{"compound": "BN", "space_group": "No. 194", "method": "GFN1-xTB (tight binding)", "energy difference ΔE with respect to the wurtzite phase [meV atom⁻¹]": 1956}
{"compound": "zincblende CdSe", "space_group": "No. 216", "method": "LDA", "remark": "doubtful: it includes the strain energy of another functional's geometry", "energy difference ΔE with respect to the wurtzite phase [meV atom⁻¹]": -1.94}
{"compound": "rocksalt CdS", "method": "PET-OMAD-S (machine-learned potential)", "energy difference ΔE with respect to the wurtzite phase [meV atom⁻¹]": 88.53}
{"compound": "ZnSe", "space_group": "P63/mmc", "method": "PET-OMAD-S (machine-learned potential)", "energy difference ΔE with respect to the wurtzite phase [meV atom⁻¹]": 269.6}
{"compound": "B1 BeO", "method": "PBE", "remark": "doubtful: it includes the strain energy of another functional's geometry", "energy difference ΔE with respect to the wurtzite phase [meV atom⁻¹]": 485.7}
{"compound": "3C-SiC", "space_group": "F-43m", "method": "r2SCAN", "energy difference ΔE with respect to the wurtzite phase [meV atom⁻¹]": -4.06}